We ran r²SCAN+U on Sr2CoWO6 [P-1] and found that its mean Co spin magnetic moment including the spin polarization it induces is 3 μB.
We ran r²SCAN on orthorhombic Ca3N3Ta [Cmcm] and found that its elastic constant C11 is 166 GPa, its elastic constant C12 is 83.2 GPa, its elastic constant C13 is 55.7 GPa, its elastic constant C22 is 121 GPa, its elastic constant C23 is 46.1 GPa and its elastic constant C33 is 148 GPa.